Simulation summary

- MnCoPd3Cu3 in P-4m2: LDA (remark: another spin order may be lower) total spin moment per formula unit 6.36 μB
- cubic FeOsRhGe in No. 216: LDA (remark: another spin order may be lower) total spin moment per formula unit 3.80 μB
- trigonal NbMn8Co3 in No. 156: LDA (remark: another spin order may be lower) total spin moment per formula unit 2.95 μB
- monoclinic RbPdAuCl4 in No. 14: r2SCAN total spin moment per formula unit 0.00 μB
- tetragonal MnCu4ZnAlGa in No. 123: TM (remark: another spin order may be lower) total spin moment per formula unit 3.33 μB
- rhombohedral LiMgF3 in No. 161: r2SCAN total spin moment per formula unit 0.00 μB
- tetragonal AcRu2P2 in No. 139: r2SCAN total spin moment per formula unit 0.00 μB
- tetragonal Fe6ZnGe in No. 123: r2SCAN (remark: another spin order may be lower) total spin moment per formula unit 14.70 μB
- perovskite KUO3: r2SCAN (remark: other calculations of this phase find no net moment) total spin moment per formula unit 1.0 μB
- rhombohedral MnBi2S2Te2 in No. 160: LDA (remark: another spin order may be lower) total spin moment per formula unit 5.00 μB
- orthorhombic NaGaSe2 in No. 33: PBE total spin moment per formula unit 0.00 μB
- L12 Ni3Fe: PBEsol total spin moment per formula unit 4.78 μB
- triclinic Au4ZrO4 in No. 1: r2SCAN total spin moment per formula unit 0.00 μB
- cubic calcium boride in No. 221: r2SCAN total spin moment per formula unit 0.00 μB
- orthorhombic SrPbTi2O6 in No. 38: r2SCAN total spin moment per formula unit 0.00 μB
- tetragonal FeCo4Ir15 in No. 123: r2SCAN total spin moment per formula unit 0.00 μB
- orthorhombic Y5Co22Al3 in No. 65: r2SCAN total spin moment per formula unit 0.00 μB
- orthorhombic MnPtNi2 in No. 25: PBEsol (remark: another spin order may be lower) total spin moment per formula unit 4.95 μB
- cubic Os2FeSi in No. 225: r2SCAN total spin moment per formula unit 4.03 μB
- tetragonal Zn3CoSe4 in No. 121: r2SCAN total spin moment per formula unit 0.00 μB
- orthorhombic caesium lead bromide in No. 63: HSEsol total spin moment per formula unit 0.00 μB
- orthorhombic HgZn2Se3 in No. 44: r2SCAN total spin moment per formula unit 0.00 μB
- tetragonal Ca4Mo3O10 in No. 139: r2SCAN total spin moment per formula unit 0.00 μB
- Co3O4 in Fd-3m: LDA (remark: not the ground state) total spin moment per formula unit 2.95 μB
- rhombohedral LaZn3P3 in No. 160: r2SCAN+rVV10 total spin moment per formula unit 0.00 μB
- monoclinic MoO(PO4) in No. 9: r2SCAN+U total spin moment per formula unit 0.00 μB
- tetragonal BaAgO2 in No. 123: PBEsol total spin moment per formula unit 0.00 μB
- SrTeO3 in R-3: r2SCAN total spin moment per formula unit 0.00 μB
- V4C2SbS in P-6m2: r2SCAN total spin moment per formula unit 0.00 μB
- Ba6SrZr(BO3)6 in R-3: r2SCAN total spin moment per formula unit 0.00 μB
- orthorhombic CrFeCo2 in No. 44: r2SCAN total spin moment per formula unit 0.00 μB
- orthorhombic SrBiNbO5 in No. 33: r2SCAN total spin moment per formula unit 0.00 μB